Compound  Symmetry  Functional  Result
La₂MnFeO₆  R3̄  PBE  cell volume V (hexagonal axes, Z = 3) 357.6 Å³
Tl4ClBr3  Cmmm  PET-MAD-S 1.6 (machine-learned potential)  conventional cell volume (16 atoms) 499.6 Å³
CaLa₄Au₅  P4/mmm  r2SCAN  unit-cell volume (10 atoms) 262.8 Å³
ScTcC₂  P6₃/mmc  r2SCAN  unit cell volume 85.36 Å³; number of atoms in the cell 8
Rb₂TaSBr₅  I4mm  PET-MAD-S 1.6 (machine-learned potential)  unit cell volume (18 atoms) 581.3 Å³
CsPbBr₃ (caesium lead bromide)  I4/mcm  PBEsol  volume of the unit cell 784.4 Å³; number of atoms in the cell 20
BaMn₂As₂ (barium manganese arsenide)  I4/mmm  LDA  cell volume V (Z = 2) 187.7 Å³
Li₃V₂O₅  C2/m  r2SCAN+U  unit cell volume (40 atoms) 340.4 Å³; volume per atom 8.510 Å³
(H₃O)Cs₂(HSO₄)(SO₄)·H₂O  P1  r2SCAN  unit-cell volume 349.8 Å³; number of atoms in the cell 20
Rb2NaMnH6  P-3m1  r2SCAN  cell volume V 174.6 Å³; number of atoms in the cell 10
H₂SnMoO₆  R3̄  r2SCAN  conventional cell volume (hexagonal axes, Z = 3) 264.6 Å³; volume per atom 8.821 Å³
SrAg₂SnBr₆  R3̄  r2SCAN+rVV10  unit cell volume (hexagonal axes, 30 atoms) 936.9 Å³; volume per atom 31.23 Å³
Ba₂BiF  R3̄m  r2SCAN  unit-cell volume (hexagonal axes, 12 atoms) 408.2 Å³
MnS₂ (manganese disulphide)  P3̄m1  r2SCAN+rVV10  cell volume 54.80 Å³; number of atoms in the cell 3
Ba₂TiRuO₆  P4/mmm  optPBE-vdW  volume of the unit cell 130.8 Å³; number of formula units Z 1
CuCd2InSe4  I-42m  HSE06  volume of the unit cell 430.5 Å³; number of atoms in the cell 16; volume per atom 26.91 Å³
RuAg  Pmma  HSE06  unit cell volume 63.32 Å³; number of atoms in the cell 4
CsRu(CN)3  Fm-3m  r2SCAN+rVV10  volume of the unit cell (64 atoms) 1113 Å³; volume per atom 17.39 Å³
Ag₂MnGaSe₄  I4̄  r2SCAN+rVV10  unit cell volume 393.3 Å³; number of formula units Z 2; volume per atom 24.58 Å³
Sr₃PBr₃  Pm3̄m  r2SCAN+rVV10  cell volume 234.2 Å³; number of atoms in the cell 7
Ca₃TiCP₂  P6̄m2  PBE  volume of the conventional unit cell 156.4 Å³; number of formula units Z 1
TiMo₂WFe₈  P3m1  PET-OMat-S (machine-learned potential)  unit cell volume (Z = 1) 147.0 Å³; volume per atom 12.25 Å³
Cu₂InAlTe₄  I4̄  SevenNet-l3i5+D3(BJ) (machine-learned potential)  unit cell volume 452.4 Å³; number of formula units Z 2; volume per atom 28.27 Å³
C₅₂H₄₆Se₄  P1̄  rVV10  unit cell volume (102 atoms) 1128 Å³